Simulation summary

At the r2SCAN meta-GGA level, NiFe2N [C222_1] shows a magnetic moment per formula unit of 0.00 μB.